DFT results

| compound | symmetry | system | method | result |
|---|---|---|---|---|
| Ru₂Rh₅Pt₅ | C2/m | - | r²SCAN | ΔEf -0.01 eV atom⁻¹ |
| Y2NiRh4B4 | Fmmm | - | r²SCAN | yttrium electric field gradient (Vzz) -8.78 ×10²¹ V/m²; (Vxx − Vyy)/Vzz at the Y site 0.80; nickel electric field gradient (Vzz) 0.69 ×10²¹ V/m²; (Vxx − Vyy)/Vzz at the Ni site 0.00; Ni NQCC (absolute value) 2.68 MHz; highest pure quadrupole resonance frequency of nickel 1.34 MHz |
| TaCoPd | Cmcm | - | r²SCAN | average volume per atom 14.3 Å³ per atom |
| Al₂SiS | I4̄2d | - | r²SCAN | frequency of the most intense IR-active phonon 409 cm^-1; integrated intensity of the strongest infrared absorption band 431 km/mol; sum of infrared (IR) band intensities 2021 km/mol; maximum polar-mode LO frequency ωLO 501 cm^-1 |
| Sc₆Pb₅ | Ibam | - | r²SCAN | per-atom electron population of the occupied Sc(3d) states 1.8; mean energy of the filled scandium 3d states measured from the Fermi level -1.38 eV; per-atom electron population of the occupied Pb(6s) states 1.6; mean energy of the filled lead 6s states measured from the Fermi level -8.81 eV; per-atom electron population of the occupied Pb(6p) states 3.2; mean energy of the filled lead 6p states measured from the Fermi level -2.14 eV |
| Hf₂Mn₅B₄ | Fmmm | - | r²SCAN | net magnetic moment μ 0.00 Bohr magnetons per atom |
| C9H6N2OS2 | P-1 | - | r²SCAN+rVV10 | distance to the convex hull 231 meV atom⁻¹; atomisation energy per atom 5.15 eV atom⁻¹; density 1.66 g cm⁻³ |
| Ag₃Al | R3 | (101̄0)-oriented surface | r²SCAN | γ_surf 1.16 J/m^2 |
| hexagonal Bi₂Ge₂Te₅ | - | - | HSE | computed smallest direct band-gap energy Eg,dir 1.05 eV; bandgap calculated with spin–orbit coupling (SOC) 0.13 eV |
| CuNiCrO₄ | Imma | - | r²SCAN+U | average volume of copper atoms by Bader partitioning 10.8 Å3; average volume of nickel atoms by Bader partitioning 7.9 Å3; average volume of chromium atoms by Bader partitioning 7.1 Å3; average volume of oxygen atoms by Bader partitioning 11.0 Å3 |
| AlCr₂VO₆ | R3 | at 300 kelvin | r²SCAN+U | a-axis lattice thermal conductivity 25 W m-1 K-1; lattice thermal conductivity κl in the b direction 25 W m-1 K-1; κph ∥ c 28 W m-1 K-1 |
| nickel polonide | P6₃/mmc | - | r²SCAN | resistivity ρ at 300 K 14.0 μΩ·cm |
| Sr₃GeO | Imma | - | r²SCAN | computed Eg^dir 0.447 eV |
| Sc₂GaAl₂N₅ | R3̄m | - | GGA-PBEsol | computed Eg 0.60 eV |
| Sr₂AgO₂F | R3̄m | electrons as charge carriers | HSE06 + SOC | S at carrier concentration 1e+18 cm⁻³ and T = 300 K -463 uV/K; S at carrier concentration 1e+19 cm⁻³ and T = 300 K -269 uV/K; S at carrier concentration 1e+20 cm⁻³ and T = 300 K -103 uV/K; S at carrier concentration 1e+21 cm⁻³ and T = 300 K -29 uV/K |
| Zn₃NF₃ | Pm3̄m | - | r²SCAN+D3(BJ) | ΔEf -1.68 eV atom⁻¹ |
| Y3FeAg | P21/m | - | r²SCAN | bulk modulus B 56 GPa |
| NiMnSbO₆ | P3̄1c | - | r²SCAN+U | Drude plasma frequency 1.37 eV; rms Fermi velocity ⟨v_F²⟩^(1/2) 1.36 ×10⁵ m/s; resistivity–mean free path product (ρλ) 37.7 ×10⁻¹⁶ Ω m²; smallest intraband plasma frequency 1.25 eV; maximum Drude plasma frequency 1.59 eV; ρλ along the most favorable axis 30.0 ×10⁻¹⁶ Ω m² |
| wurtzite InSb | P63mc | - | r²SCAN+rVV10 | In RMS displacement per axis at 0 K 0.044 angstrom; Sb RMS displacement per axis at 0 K 0.041 angstrom |
| Tb₄N₂Se₃ | C2/m | at 300 kelvin | r²SCAN | a-axis lattice thermal conductivity 4.0 W m-1 K-1; lattice thermal conductivity κl in the b direction 7.0 W m-1 K-1; κph ∥ c 4.4 W m-1 K-1 |
| Mg₃VO₄ | Cmmm | at 600 kelvin | r²SCAN+U | κL along a in a single 100 nm grain 9.7 W m-1 K-1; lattice thermal conductivity along the b axis within a single 100 nm grain 8.2 W m-1 K-1; c-axis lattice thermal conductivity of a single 100 nm grain 11 W m-1 K-1 |
| Na₃Ca₃AlP₄ | P6₃mc | (213̄0)-oriented surface, outermost layer Na (out of NaCa), subsurface Ca, Na (out of NaAlP), P, P, Ca, Na, P, AlP (out of NaAlP), Ca (out of NaCa) and NaCa, from the bulk band edges | HSE | surface ionization potential (IP) 2.83 eV |
| Ba₅La₃Se₈ | R3̄m | - | r²SCAN+rVV10 | density of states at the Fermi level 0.39 per eV per atom |
| Sr2Ca3Mg | Cmmm | - | r²SCAN | ε2 at 3 eV excluding the intraband (Drude) term 2.4; ε2 at 5 eV excluding the intraband (Drude) term 2.7 |